Simulation summary

crystal & symmetry & method & result \\
\hline
Tl2SnSb2Se6 & P-31m & DFT-PBEsol & volume of the conventional unit cell 316.7 Å³; number of atoms in the cell 11 \\
MgAg$_2$SiTe$_4$ & Aem2, no. 39 & SevenNet-0 (machine-learned potential) & volume of the conventional unit cell 1034 Å³; number of atoms in the cell 32 \\
ZnGaAlSiAs$_4$ & I$\bar{4}$, no. 82 & r2SCANh & volume of the conventional unit cell 352.6 Å³; number of formula units Z 2 \\
Bi$_2$TiO$_5$ & Cmc2$_1$, no. 36 & DFT-PBEsol & volume of the conventional unit cell (32 atoms) 482.7 Å³ \\
GdAg8Hg15ZnB7Se32 & P1 & r2SCAN+rVV10 & volume of the conventional unit cell 1521 Å³; number of formula units Z 1 \\
W$_2$NbCN$_2$ & Imm2, no. 44 & DFT-PBEsol & volume of the conventional unit cell (Z = 4) 263.8 Å³ \\
Hf$_4$Au$_4$In$_3$Ga & P$\bar{4}$3m, no. 215 & DFT-r2SCAN & volume of the conventional unit cell 259.7 Å³; number of formula units Z 1 \\
KNaF$_2$ & R$\bar{3}$m, no. 166 & r2SCAN+D4+SOC & volume of the conventional unit cell (hexagonal axes) 272.6 Å³; number of formula units Z 3 \\
Ta$_3$CN$_2$ & Cm, no. 8 & DFT-PBEsol & volume of the conventional unit cell 275.6 Å³; number of atoms in the cell 24; volume per atom 11.49 Å³ \\
ScNiSi$_2$ & Immm, no. 71 & DFT-r2SCAN & volume of the conventional unit cell 470.4 Å³; number of atoms in the cell 32 \\
Mg$_2$SiO$_4$ & P$\bar{3}$m1, no. 164 & DFT-PBEsol & volume of the conventional unit cell (Z = 2) 146.4 Å³ \\
LiPt$_2$Hg & P4/mmm, no. 123 & DFT-PBEsol & volume of the conventional unit cell 61.36 Å³; number of formula units Z 1 \\
Zr$_2$Au$_4$Cd$_3$ & P$\bar{3}$m1, no. 164 & DFT-r2SCAN & volume of the conventional unit cell 174.3 Å³; number of atoms in the cell 9; volume per atom 19.37 Å³ \\
Er$_3$InO & Pm$\bar{3}$m, no. 221 & MACE-MPA-0 (machine-learned potential) & volume of the conventional unit cell (5 atoms) 109.0 Å³ \\
SrPb$_2$N$_2$ & P$\bar{3}$m1, no. 164 & LAK & volume of the conventional unit cell 111.4 Å³; number of atoms in the cell 5; volume per atom 22.27 Å³ \\
BaYAgSTeSe & Cmc2$_1$, no. 36 & PET-OMAD-S (machine-learned potential) & volume of the conventional unit cell (24 atoms) 636.1 Å³; volume per atom 26.51 Å³ \\
Zr$_5$Mo & C2/m, no. 12 & DFT-HSE06 & volume of the conventional unit cell 263.2 Å³; number of atoms in the cell 12 \\
Bi$_2$Ge$_2$Se$_5$ & P$\bar{3}$m1, no. 164 & r2SCAN+rVV10 & volume of the conventional unit cell (Z = 1) 239.8 Å³; volume per atom 26.65 Å³ \\
KEuO$_2$ & R$\bar{3}$m, no. 166 & DFT-r2SCAN & volume of the conventional unit cell (hexagonal axes) 202.6 Å³; number of formula units Z 3; volume per atom 16.88 Å³ \\
kesterite Cu$_2$ZnGeTe$_4$ & - & PBEsol+D3(BJ)+U & volume of the conventional unit cell (16 atoms) 407.7 Å³ \\
cubic NbN & - & DFT (LDA) & volume of the conventional unit cell 83.26 Å³; number of atoms in the cell 8 \\
YAuOSe & P2$_1$, no. 4 & DFT-r2SCAN & volume of the conventional unit cell 358.7 Å³; number of formula units Z 4; volume per atom 22.42 Å³ \\
Li$_2$CdSnSi$_2$ & R3m, no. 160 & DFT-PBEsol & volume of the conventional unit cell (hexagonal axes) 355.7 Å³; number of formula units Z 3 \\
GaAlN$_2$ & P4/nmm, no. 129 & DFT-PBEsol & volume of the conventional unit cell 70.99 Å³; number of atoms in the cell 8 \\
PbSi$_5$Ge$_6$ & P$\bar{4}$m2, no. 115 & GFN1-xTB (tight binding) & volume of the conventional unit cell 293.5 Å³; number of atoms in the cell 12; volume per atom 24.46 Å³ \\
hexagonal La2O2S & P-3m1 & DFT-PBE & volume of the conventional unit cell (Z = 1) 100.6 Å³ \\
CaSr$_3$Pd & I4mm, no. 107 & DFT-r2SCAN & volume of the conventional unit cell (10 atoms) 439.8 Å³ \\
KAuI$_3$ & P2$_1$/c, no. 14 & r2SCAN+rVV10 & volume of the conventional unit cell 755.2 Å³; number of formula units Z 4 \\
AgInOCl2 & Cmcm & r2SCAN+rVV10 & volume of the conventional unit cell (40 atoms) 800.8 Å³; volume per atom 20.02 Å³ \\
BaCo2S3 & Cmcm & DFT-r2SCAN & volume of the conventional unit cell (24 atoms) 530.6 Å³ \\
Ti$_4$IrAu & P4/mmm, no. 123 & DFT (LDA) & volume of the conventional unit cell 92.30 Å³; number of atoms in the cell 6 \\
In$_2$GaSbAs$_2$ & I$\bar{4}$m2, no. 119 & DFT-r2SCAN & volume of the conventional unit cell (12 atoms) 343.2 Å³ \\